titanium nickel silicide TiNiSi (space group #189)
functional: SevenNet-0 (machine-learned potential)
volume of the unit cell (Z = 3): 118.3 Å³

Rh-Co compound RhCo$_{7}$ (space group #225)
functional: PET-OMat-S (machine-learned potential)
volume of the unit cell: 365.4 Å³
number of formula units Z: 4

CdZnGe$_{2}$Sb$_{4}$ (space group #82)
functional: DFT (LDA)
volume of the unit cell (16 atoms): 459.6 Å³

magnesium zinc selenide MgZnSe$_{2}$ (space group #156)
functional: DFT (PBEsol)
volume of the unit cell: 97.04 Å³
number of formula units Z: 1

Sc-Zn-Ga compound Sc$_{4}$Zn$_{3}$Ga (space group #166)
functional: DFT (PBEsol)
volume of the unit cell (hexagonal axes, 24 atoms): 432.1 Å³
volume per atom: 18.01 Å³

tetragonal DyCu2Si2 (space group I4/mmm)
functional: DFT (PBEsol)
volume of the unit cell (10 atoms): 153.0 Å³

rubidium silver plutonium sulfide RbAgPuS$_{3}$ (space group #63)
functional: r²SCAN+rVV10
volume of the unit cell: 611.5 Å³
number of formula units Z: 4

body-centered cubic silver
functional: optB88-vdW
volume of the unit cell (2 atoms): 36.72 Å³